First-principles data

| Compound | Space group | Theory | Result |
|---|---|---|---|
| W2TeSeS2 | P3m1 | r2SCAN+rVV10 | energy above hull 68 meV/atom; cohesive energy 5.26 eV/atom; density 8.65 g/cm³; formation energy with spin-orbit coupling -0.547 eV/atom |
| PbMn$_2$Br$_6$ | C2/m | r2SCAN+U+rVV10 | energy above hull 31 meV/atom; density 4.91 g/cm³; formation energy with spin-orbit coupling -1.126 eV/atom |
| Tl$_2$TcCl$_6$ | Fm$\bar{3}$m | r2SCAN+rVV10 | energy above hull 0.0 meV/atom; cohesive energy 3.37 eV/atom; density 5.19 g/cm³; formation energy with spin-orbit coupling -1.193 eV/atom |
| BiCuO$_2$ | R$\bar{3}$m | r2SCAN | energy above hull 141 meV/atom; cohesive energy 3.84 eV/atom; density 7.35 g/cm³; formation energy with spin-orbit coupling -0.753 eV/atom |